First-principles data

- Ba6Bi2PTe [P2_1/c, #14]: r2SCAN+rVV10 net spin moment 0.1 μB/atom
- Ni4AlAs3 [P-6m2, #187]: r2SCAN shear modulus 51 GPa, Young's modulus E 138 GPa
- AgBiIn4S8 [R3m, #160], temperature: 300 K: r2SCAN frequency below which phonons contribute 50% of κ_L 25 cm^-1, frequency below which phonons contribute 90% of κ_L 98 cm^-1
- B-Ta2O5 [C2/c, #15]: r2SCAN electron effective mass for density of states calculations 5.9 mₑ, effective DOS N_c (T = 300 K) 3.6e+20 per cm³, CB1–CB2 separation 0.23 eV, m_h* 4.0 mₑ, density of states effective mass of holes 4.7 mₑ, effective density of states in the valence band at 300 K 2.6e+20 per cm³
- Pd2Se3 [Pbcn], (110) surface: r2SCAN+rVV10 γ_surf 0.7 J m-2
- PbAs2O6 [P-31m], As vacancy: r2SCAN with HSE06 band edges number of unpaired electrons (q = -5) 0.00
- beta-TeO2 [Pbca], N on O's site, site 8c at 0.14 0.17 0.97: r2SCAN+rVV10 with HSE06 band edges ZPL (e⁻ capture at q = 0) 2.30 eV, Franck–Condon shift for electron capture at charge 0 0.99 eV, mean phonon energy ħω for electron capture at q = 0 46 meV, S (Huang–Rhys, lower bound) for e⁻ capture at q = 0 21.7, classical barrier for electron capture by multiphonon emission at a center of charge 0 0.43 eV, emission peak energy for radiative electron capture in charge state 0 1.30 eV
- Mn2PdO6 [P-31m, #162]: r2SCAN+U+rVV10 enthalpy of formation -1.3 eV atom⁻¹
- Mg4Zn2Se5Te [P3m1, #156]: PET-MAD-S 1.6 (machine-learned potential) cell volume per atom 26 Å3/atom
- NaHSe [P21/m], +0.75% shear strain between [001] and [010]: optB86b-vdW hole effective mass (harmonic mean over directions) 0.696 mₑ
- Sr2CaSe3 [P-3m1, #164]: r2SCAN+rVV10 electron effective mass for density of states calculations 0.99 mₑ, effective DOS N_c (T = 300 K) 2.5e+19 per cm³, CB1–CB2 separation 1.59 eV, m_h* 0.81 mₑ, density of states effective mass of holes 1.2 mₑ, effective density of states in the valence band at 300 K 3.4e+19 per cm³
- CaGeO3 wollastonite [P-1, #2]: r2SCAN shear modulus 41.1 GPa, Young's modulus E 107 GPa, Poisson's ratio σ 0.30, mass density 3.69 g cm⁻³, modulus of hydrostatic compression 86.7 GPa, universal anisotropy index A^U 0.80 [measured: density 3.75 g/cm³ (wollastonite type), bulk modulus 82 GPa (wollastonite); CaGeO3 (perovskite, Pnma): shear modulus 109 GPa (isotropic aggregate value)]
- V(SO4)2Cl [C2/m]: r2SCAN+rVV10 electron effective mass parallel to the layers 1.9 mₑ, electron effective mass for density of states calculations 5.6 mₑ, effective DOS N_c (T = 300 K) 3.3e+20 per cm³, ΔE to next CB (same spin) 0.00 eV, energy of the opposite-spin conduction band minimum above the CBM 0.62 eV, m_h* 7.0 mₑ
- Ce2N2Se [P-3m1]: r2SCAN shifted to the HSE06 gap theoretical energy difference ΔE (absorption onset minus band gap) 0.23 eV, direct-transition absorption onset at α = 10 × 10⁴ cm⁻¹ 2.19 eV, absorption coefficient at 589 nm from direct transitions 0.33 per μm, ideal solar cell efficiency for a 0.5 μm thick absorber with direct absorption only 18.6 %
- bixbyite In2O3 [Ia-3], Al on In's site next to Si on In's site: r2SCAN (+2/+1) defect level above the top of the valence band 0.12 eV
- Sr3ZnAl3Ge2 [P-62m, #189]: r2SCAN N_4d(E_F) of Sr in states/(eV·Sr atom) 0.28, N_3d(E_F) of Zn in states/(eV·Zn atom) 0.021, N_3p(E_F) of Al in states/(eV·Al atom) 0.35, N_4s(E_F) of Ge in states/(eV·Ge atom) 0.045, N_4p(E_F) of Ge in states/(eV·Ge atom) 0.26
- ordered CsGaTe0.5S1.5 [Cm, #8]: r2SCAN+rVV10 energy above hull (E_hull) 37 meV atom⁻¹, cohesion energy 3.57 eV atom⁻¹, mass density 3.97 g cm⁻³, formation enthalpy with spin-orbit coupling -1.147 eV atom⁻¹
- R-3m SmSI(0001) on I-42d CuInS2(110): r2SCAN+rVV10 ideal work of separation (W_sep) 0.209 J m-2, shortest interatomic distance across the interface 3.46 Å, interface dipole -0.475 eV
- La3YPt8 [Cm, #8], Hf substituting for La (Hf(La)) (next to 4 La and 12 Pt), 1 out of 9: rev-vdW-DF2 (remark: doubtful: it includes the strain energy of another functional's geometry) substitution energy 1.3 eV
- CsSrInBr6 [P312, #149]: PBEsol enthalpy of formation -1.6 eV atom⁻¹
- α-B6O, n-type carriers: r2SCAN + spin-orbit coupling maximum power factor divided by relaxation time at 300 K 2.4 ×10¹⁰ W/(m K² s), maximum power factor divided by relaxation time at 600 K 6.7 ×10¹⁰ W/(m K² s), maximum power factor divided by relaxation time at 900 K 12 ×10¹⁰ W/(m K² s)
- Sc2Mg3Ga3 [Pm]: r2SCAN enthalpy of formation -0.4 eV atom⁻¹
- Ba2RuRhPb2 [P-4m2]: r2SCAN enthalpy of formation -0.3 eV atom⁻¹
- rutile GeO2, strained +4.5% in shear between [001] and [110]: vdW-DF-C09 E_strain 7.979 meV atom⁻¹, shear component of the stress tensor 5.883 GPa
- YNiIn [P-62m]: r2SCAN In 5p orbital occupancy per atom 2.4, occupied In 5p band centre relative to E_F -2.44 eV
- Bi2SiO5 [Pnma, #62]: r2SCAN energy above hull (E_hull) 115 meV atom⁻¹, cohesion energy 4.81 eV atom⁻¹, mass density 7.59 g cm⁻³, formation enthalpy with spin-orbit coupling -1.760 eV atom⁻¹
- ordered Ta0.5Nb0.5C [R-3m, #166], (10-14) facet: r2SCAN+rVV10 work function 3.7 eV
- SnNb3S6 [P6_322, #182]: r2SCAN ρλ along the worst axis 318 ×10⁻¹⁶ Ω m²
- Cr3Al [Fm-3m]: PBEsol (remark: doubtful) cell volume per atom 12 Å3/atom
- SrAuSi3 [I4mm]: r2SCAN mean vibrational wavenumber of the Sr sublattice 113 cm^-1, mean vibrational wavenumber of the Au sublattice 93 cm^-1, mean vibrational wavenumber of the Si sublattice 250 cm^-1
- Dy3BeCrS7 [P6_3, #173], temperature: 600 K: r2SCAN κ_L 1.1 W m-1 K-1, phonon thermal conductivity of the isotopically pure crystal 1.2 W m-1 K-1, lattice thermal conductivity at a grain size of 100 nm 0.95 W m-1 K-1, phonon thermal diffusivity 0.57 mm²/s, heat capacity at constant volume (C_v) 2.02 MJ/(m³ K), heat-capacity-weighted phonon–phonon linewidth in per cent of frequency 3.8
- Ca2MgBi2 [Cmc2_1, #36], hole carriers: HSE06 + spin-orbit coupling max. power factor/τ (Seebeck magnitude ≥ 100 μV/K, T = 300 K) 1.8 ×10¹⁰ W/(m K² s), max. power factor/τ (Seebeck magnitude ≥ 100 μV/K, T = 600 K) 5.0 ×10¹⁰ W/(m K² s), max. power factor/τ (Seebeck magnitude ≥ 100 μV/K, T = 900 K) 13 ×10¹⁰ W/(m K² s)